Computed values

Within DFT-r2SCAN, ordered Zn1.5Cd0.5As2O7 (#1) is found to have an average distance from Cd to its 5 nearest neighbors of 2.280 Å.